First-principles data

| crystal | space group | functional | result |
|---|---|---|---|
| CoIn5Th | P4/mmm | DFT-PBEsol | resistivity at 300 K of a square wire 8 nm wide 25.5 μΩ cm |
| SbTi2 | I4/mmm | DFT (r2SCAN) | density 6.37 g/cm³; cohesive energy 4.52 eV/atom; states at Fermi level 0.697 per eV per atom |